Computed values

rev-vdW-DF2 gives LuScH2Br4 in P-3m1 (2:2 superlattice) a reciprocal of the direction-averaged inverse hole effective mass of 1.989 m0.

SOGGA gives As$_4$O$_2$Se$_3$S in Cm a reciprocal of the direction-averaged inverse hole effective mass of 0.653 m0.

PBEsol predicts that Mg6SeSTe4 in C2/m has a reciprocal of the direction-averaged inverse hole effective mass of 0.320 m0, an isotropic shear modulus μ (Hill approximation) of 35.61 GPa, an aggregate Young's modulus Y (VRH) of 87.93 GPa, a ν$_H$ of 0.235 and a v$_L$ (polycrystal) of 4.754 km s⁻¹.

r2SCAN gives ZnSiN$_2$ (zinc silicon nitride) in R$\bar{3}$m a reciprocal of the direction-averaged inverse hole effective mass of 0.669 m0.

r2SCAN predicts that Rb$_2$CaMgSb$_2$ in P$\bar{4}$m2 (uniaxial strain ε = -1% along [001]) (remark: doubtful) has a reciprocal of the direction-averaged inverse hole effective mass of 0.896 m0.

r2SCAN+D3(BJ) predicts that Hf$_5$SSe$_9$ in P3m1 has a reciprocal of the direction-averaged inverse hole effective mass of 0.292 m0, an isotropic shear modulus μ (Hill approximation) of 24.77 GPa, an aggregate Young's modulus Y (VRH) of 60.08 GPa, an elastic constant C$_{11}$ of 128.6 GPa and an elastic constant C$_{12}$ of 24.85 GPa.

WC predicts that Ca$_3$PbSe$_4$ in Imma has a reciprocal of the direction-averaged inverse hole effective mass of 0.197 m0.

r2SCAN predicts that Sr$_2$Ca$_2$AsBiO in I4mm (under biaxial strain of +3% in the (110) plane, other dimensions fixed) (remark: doubtful) has a reciprocal of the direction-averaged inverse hole effective mass of 0.315 m0.